Calculated properties

| Compound | Symmetry | Theory | Result |
|---|---|---|---|
| ScV3O6 | R3 | HSE | unit cell volume (hexagonal axes) 314.0 Å³; number of atoms in the cell 30 |
| alpha-boron | - | GGA-PBEsol | unit cell volume (hexagonal axes) 257.0 Å³; number of atoms in the cell 36 |
| L12 Ni₃Mn | - | GGA-PBE | unit cell volume 45.31 Å³; number of formula units Z 1; volume per atom 11.33 Å³ |
| monoclinic ScInTe₂ | #12 | HSE | unit cell volume 248.0 Å³; number of formula units Z 2; volume per atom 31.00 Å³ |
| SrLaAgCu | F-43m | r²SCAN+SOC | unit cell volume 426.6 Å³; number of atoms in the cell 16 |
| SnAs2Se2Te2 | I-4m2 | GGA-PBEsol | unit cell volume 367.0 Å³; number of atoms in the cell 14 |
| trigonal Bi₂H₂ClI₃ | #156 | rVV10 | unit cell volume (Z = 1) 215.4 Å³; volume per atom 26.93 Å³ |
| monoclinic MgCoAs₂O₇ | #14 | r²SCAN+U | unit cell volume 534.6 Å³; number of atoms in the cell 44 |